Calculated properties

trigonal GaAl5N6 in P3m1 by PET-OMat-S (machine-learned potential) -> volume of the unit cell 129.8 Å³, number of atoms in the cell 12, volume per atom 10.81 Å³
orthorhombic Na2CuBi in Cmcm by r2SCAN -> volume of the conventional unit cell (Z = 4) 410.7 Å³
MoFe2Al in Fm-3m by WC (remark: not the ground state) -> unit cell volume 195.5 Å³, number of atoms in the cell 16
tetragonal ZrCu2 in I4/mmm by r2SCAN -> cell volume V (6 atoms) 91.50 Å³